Computed values

At the r²SCAN level, Y2Au4ZnAl3 [P-4m2] shows an E above hull of 19 meV per atom, a cohesion energy of 4.14 eV atom⁻¹, a density of states at the Fermi level of 0.45 per eV per atom, an unrenormalised electronic heat capacity coefficient of 10.7 mJ/(mol K²), a crystallographic density D_x of 9.49 g cm⁻³ and a ΔE_f with SOC of -0.757 eV atom⁻¹.
At the PBEsol+DMFT level, Sc3TiSn2N2 [No. 156] (-0.8% biaxial strain in the (0001) plane) shows an electronic specific heat coefficient of 7.640 mJ/(mol K²).
According to r²SCAN+U, InCrVF6 [P312] has a phonon entropy S_ph(50 K) of 36.0 J/(mol K), a phonon entropy S_ph(100 K) of 86.4 J/(mol K), a phonon entropy S_ph(200 K) of 175.5 J/(mol K), a phonon entropy S_ph(298 K) of 246.6 J/(mol K), a phonon entropy S_ph(600 K) of 389.7 J/(mol K) and a phonon entropy S_ph(1000 K) of 501.3 J/(mol K).
At the PBEsol+DMFT level, the (001) surface of LuNiAl2 [Cmcm] (6.8 Å film) shows an electronic specific heat coefficient of 7.764 mJ/(mol K²).
According to r²SCAN, Ni4PdAlAs [No. 123] has an E above hull of 11 meV per atom, a cohesion energy of 4.57 eV atom⁻¹, a density of states at the Fermi level of 0.15 per eV per atom, an unrenormalised electronic heat capacity coefficient of 2.38 mJ/(mol K²) and a crystallographic density D_x of 8.38 g cm⁻³.
At the r²SCAN+rVV10 level, MnTiTe4 [No. 12] shows an E above hull of 26 meV per atom, a cohesion energy of 3.66 eV atom⁻¹, a density of states at the Fermi level of 0.40 per eV per atom, an unrenormalised electronic heat capacity coefficient of 5.64 mJ/(mol K²), a crystallographic density D_x of 6.28 g cm⁻³ and a ΔE_f with SOC of -0.596 eV atom⁻¹.
According to r²SCAN+rVV10, IOF3 [P212121] has a phonon entropy S_ph(50 K) of 18.5 J/(mol K), a phonon entropy S_ph(100 K) of 47.5 J/(mol K), a phonon entropy S_ph(200 K) of 96.5 J/(mol K), a phonon entropy S_ph(298 K) of 134.0 J/(mol K), a phonon entropy S_ph(600 K) of 211.5 J/(mol K) and a phonon entropy S_ph(1000 K) of 273.0 J/(mol K).
At the PBEsol+DMFT level, BaLa2Co [No. 166] shows an electronic specific heat coefficient of 7.624 mJ/(mol K²).
According to r²SCAN, CaMg2Pt [No. 63] has an E above hull of 0.0 meV per atom, a cohesion energy of 3.47 eV atom⁻¹, a density of states at the Fermi level of 0.55 per eV per atom, an unrenormalised electronic heat capacity coefficient of 5.16 mJ/(mol K²), a crystallographic density D_x of 5.20 g cm⁻³ and a ΔE_f with SOC of -0.659 eV atom⁻¹.
According to PBEsol, harmonic, at constant volume, rock salt HfN has a harmonic lattice specific heat at 298 K computed with the PBEsol functional of 39.4 J/(mol K). In experiments on it, the heat capacity is 40.4 J/(mol K).
According to r²SCAN+U, Ag2CuFeO4 [P2/m] has a phonon entropy S_ph(50 K) of 16.0 J/(mol K), a phonon entropy S_ph(100 K) of 52.0 J/(mol K), a phonon entropy S_ph(200 K) of 122.4 J/(mol K), a phonon entropy S_ph(298 K) of 181.6 J/(mol K), a phonon entropy S_ph(600 K) of 305.6 J/(mol K) and a phonon entropy S_ph(1000 K) of 404.0 J/(mol K).
At the r²SCAN level, Ca2YbReO6 [No. 14] shows an E above hull of 11 meV per atom, a cohesion energy of 5.91 eV atom⁻¹, a density of states at the Fermi level of 0.25 per eV per atom, an unrenormalised electronic heat capacity coefficient of 5.8 mJ/(mol K²), a crystallographic density D_x of 7.01 g cm⁻³ and a ΔE_f with SOC of -2.838 eV atom⁻¹.